First-principles data

Within r2SCAN+rVV10, K5CoO2Te (P4/mmm) is found to have a unit cell volume (9 atoms) of 253.4 Å³ and a volume per atom of 28.16 Å³.

Within r2SCAN+rVV10, Li2ZrI6 (P-31m) is found to have a volume of the conventional unit cell of 298.8 Å³, a number of atoms in the cell of 9 and a volume per atom of 33.20 Å³.

KHS (P2_1/m) was studied in PET-OMAD-S (machine-learned potential), where its volume of the unit cell equals 133.8 Å³ and its number of atoms in the cell equals 6.

CsLaTi2O6 (P4/mmm) was studied in SevenNet-0 (machine-learned potential), where its volume of the unit cell equals 128.2 Å³ and its number of atoms in the cell equals 10.

Mg2OTe (Pmmn) was studied in r2SCAN, where its volume of the conventional unit cell equals 140.6 Å³ and its number of formula units Z equals 2.

Within r2SCAN, AuIn2 (Fm-3m) is found to have a unit cell volume of 283.1 Å³ and a number of formula units Z of 4.

Within PET-MAD-S 1.6 (machine-learned potential), Y6InAgZn4 (I4/mmm) is found to have a volume of the conventional unit cell of 564.4 Å³ and a number of atoms in the cell of 24.

Within PBEsol, WMo2Ga (P42/mmc) is found to have a cell volume (Z = 2) of 119.3 Å³.

Within r2SCAN, MgAg2SnS4 (P-42m) is found to have a volume of the conventional unit cell of 190.4 Å³ and a number of formula units Z of 1.

Na2Li2Zn2Se3S (Cm) was studied in HSE06, where its cell volume V equals 409.2 Å³, its number of formula units Z equals 2 and its volume per atom equals 20.46 Å³.

Ba2ScBiO6 (R-3) was studied in MACE-MPA-0 (machine-learned potential), where its unit-cell volume (hexagonal axes, Z = 3) equals 458.8 Å³.

Au2CoGeS4 (Pmn2_1) was studied in PBEsol (remark: not the ground state), where its unit-cell volume equals 310.7 Å³, its number of formula units Z equals 2 and its volume per atom equals 19.42 Å³.

Within PBEsol, Sc2O (P-3m1) is found to have a unit cell volume of 45.67 Å³ and a number of atoms in the cell of 3.

K2PuO3 (C2/m) was studied in r2SCAN+U, where its volume of the unit cell equals 415.0 Å³ and its number of atoms in the cell equals 24.

Within r2SCAN+SOC, Cu3GeS4 (I-42m) is found to have a cell volume of 287.3 Å³ and a number of atoms in the cell of 16.

α-Bi5O7I was studied in r2SCAN, where its volume of the unit cell (104 atoms) equals 2084 Å³ and its volume per atom equals 20.04 Å³.

Zr3TiAu4Al4 (C2/m) was studied in PET-OMat-S (machine-learned potential), where its volume of the conventional unit cell equals 432.0 Å³, its number of formula units Z equals 2 and its volume per atom equals 18.00 Å³.

K2NiBr5 (I4mm) was studied in SevenNet-l3i5 (machine-learned potential), where its volume of the unit cell (16 atoms) equals 531.7 Å³.

InPb (Pm-3m) was studied in PW91, where its volume of the conventional unit cell equals 59.74 Å³, its number of formula units Z equals 1 and its volume per atom equals 29.87 Å³.

Within PET-MAD-S 1.6 (machine-learned potential), Zn2SnSiN4 (Pc) is found to have a cell volume of 188.7 Å³ and a number of formula units Z of 2.

Within PBEsol, oP10-FeB4 is found to have a volume of the unit cell of 70.69 Å³, a number of formula units Z of 2 and a volume per atom of 7.069 Å³.

Within AM05, alpha-BaZn2As2 (Pnma) is found to have a unit cell volume (Z = 4) of 451.0 Å³.

BaAg2SiSe4 (I222) was studied in PET-OMat-S (machine-learned potential), where its cell volume equals 436.9 Å³ and its number of formula units Z equals 2.

Li5CuO3 (Imm2) was studied in r2SCANh, where its unit-cell volume equals 151.9 Å³, its number of atoms in the cell equals 18 and its volume per atom equals 8.440 Å³.

WMo2 (I4/mmm) was studied in PET-OMat-S (machine-learned potential), where its unit-cell volume (Z = 2) equals 95.48 Å³.

Ti3VSi4 (Pm) was studied in PBE, where its cell volume V equals 116.0 Å³ and its number of formula units Z equals 1.

Within r2SCAN, Y4CuS3 (Cmmm) is found to have a unit cell volume of 347.0 Å³ and a number of atoms in the cell of 16.

Within r2SCAN+rVV10, Sr2OI2 (Ibam) is found to have a conventional cell volume of 625.2 Å³ and a number of atoms in the cell of 20.

LuYNi4Si4 (C2/m) was studied in PBE, where its unit cell volume (Z = 2) equals 296.9 Å³.

Within r2SCAN, Zr6Ru2Li3Zn (I4mm) is found to have a unit cell volume (24 atoms) of 435.7 Å³ and a volume per atom of 18.15 Å³.

Within r2SCAN, MoCu3S4 (P-42m) is found to have a unit-cell volume of 151.4 Å³, a number of formula units Z of 1 and a volume per atom of 18.93 Å³.

Within r2SCAN, YMgPdZn (F-43m) is found to have a unit-cell volume (Z = 4) of 309.3 Å³.